With r2SCAN+D3(BJ), we obtain for Sn1 Ta1 V1 in Imma, orthorhombic a unit cell volume (12 atoms) of 205.8 Å³.

With PBE+D3(BJ), we obtain for HfPdSe2Te2 in Pm a unit cell volume of 143.7 Å³ and a number of formula units Z of 1.

With Stillinger-Weber (force field), we obtain for Cd3 Hg1 Te4 in Pm, monoclinic a unit cell volume of 271.3 Å³, a number of formula units Z of 1 and a volume per atom of 33.91 Å³.

Calculations on V4Ru5In in P4/mmm with r²SCAN yield a unit cell volume (Z = 1) of 140.6 Å³.

Calculations on Al1 Rh2 W1 in I4/mmm, tetragonal with MACE-MPA-0 (machine-learned potential) yield a unit cell volume of 114.2 Å³ and a number of formula units Z of 2.

Calculations on IrAl6 in I4/mmm with PBEsol yield a unit cell volume (14 atoms) of 218.6 Å³ and a volume per atom of 15.62 Å³.

Calculations on Ag1 Al6 in R-3, rhombohedral with EAM (force field) yield a unit cell volume (hexagonal axes, 21 atoms) of 349.9 Å³.

Calculations on BiTe in F-43m with PBE+D3 yield a unit cell volume (8 atoms) of 371.1 Å³.

With r²SCAN, we obtain for Sb2O2Se in Immm a unit cell volume (Z = 2) of 207.2 Å³ and a volume per atom of 20.72 Å³.

Calculations on Hg1 Xe3 in P63/mmc, hexagonal with r2SCAN+rVV10 yield a unit cell volume of 415.4 Å³, a number of atoms in the cell of 8 and a volume per atom of 51.93 Å³.

With r²SCAN, we obtain for potassium trifluorostannate(II) in P213, cubic a unit cell volume (20 atoms) of 428.6 Å³.

Calculations on Ag1 Al1 S1 Te1 in Cc, monoclinic with HSE06 yield a unit cell volume (Z = 4) of 411.1 Å³ and a volume per atom of 25.70 Å³.

With PBEsol, we obtain for delafossite silver aluminum oxide in R-3m, rhombohedral a unit cell volume (hexagonal axes, Z = 3) of 131.4 Å³.

Calculations on palladium(II) selenide in P42/m, tetragonal with SevenNet-l3i5 (machine-learned potential) yield a unit cell volume (16 atoms) of 329.8 Å³ and a volume per atom of 20.61 Å³.

With r2SCAN+U, we obtain for Ni5 O8 in C2/m, monoclinic a unit cell volume of 246.0 Å³ and a number of formula units Z of 2.

With r²SCAN, we obtain for ZrNiSi in P4/nmm a unit cell volume of 90.48 Å³ and a number of formula units Z of 2.